crystal, symmetry, system, functional, remark, result
m-ZrO2, -, Ge(Zr)–F(i) center, hybrid DFT (HSE06), Ge_Zr–F_i(+2) can rearrange into a lower defect; Ge_Zr–F_i can rearrange into a lower defect; the host may rearrange around Ge_Zr–F_i(+2); F_i(+1) can rearrange into a lower defect; F_i can rearrange into a lower defect, binding energy E_b (positive if bound) for Fermi level at the host's own trapped hole's level 0.14 eV
monoclinic Ga2O3, -, O(i)–O(i) center, hybrid DFT (HSE06), -, binding energy E_b (positive if bound) for (O(i)–O(i))^•• formed from O(i)^• + O(i)^• 0.01 eV; binding energy E_b (positive if bound) for (O(i)–O(i))^× formed from O(i)^× + O(i)^× 0.25 eV; binding energy E_b (positive if bound) for (O(i)–O(i))′′ formed from O(i)′′ + O(i)^× 1.05 eV
monoclinic HfO2, No. 14, Mg(Hf)–F(i) center, hybrid DFT (HSE06), Mg_Hf–F_i can rearrange into a lower defect; F_i can rearrange into a lower defect, binding energy E_b (positive if bound) for E_F at midgap -0.06 eV; binding energy E_b (positive if bound) for E_F at the CBM -0.06 eV
α-Al2O3, R-3c, Ga on Al's site next to Ti on Al's site, hybrid DFT (HSE06), some electrons of Ga_Al(-2) may be the host's own, binding energy E_b (positive if bound) for (Ga(Al)–Ti(Al))′′′ formed from Ga(Al)′′ + Ti(Al)′ -0.57 eV
2H-AlN, -, V(Al)–V(N) center, PBE0, v_Al can rearrange into a lower defect, binding energy E_b (positive if bound) for (V(Al)–V(N))^••• formed from V(Al)^• + V(N)^•• 2.29 eV; binding energy E_b (positive if bound) for (V(Al)–V(N))^•• formed from V(Al)^• + V(N)^• 2.82 eV; binding energy E_b (positive if bound) for (V(Al)–V(N))^• formed from V(Al)^× + V(N)^• 2.67 eV; binding energy E_b (positive if bound) for (V(Al)–V(N))^× formed from V(Al)′ + V(N)^• 2.99 eV; binding energy E_b (positive if bound) for (V(Al)–V(N))′ formed from V(Al)′′ + V(N)^• 3.00 eV; binding energy E_b (positive if bound) for (V(Al)–V(N))′′ formed from V(Al)′′′ + V(N)^• 3.26 eV
low quartz (SiO2), -, Al(Si)–V(O) center, hybrid DFT (HSE06), -, binding energy E_b (positive if bound) for E_F at the VBM 1.46 eV; binding energy E_b (positive if bound) for E_F at midgap 0.09 eV; binding energy E_b (positive if bound) for E_F at the CBM 0.05 eV; binding energy E_b (positive if bound) for neutral pair from neutral constituents 2.34 eV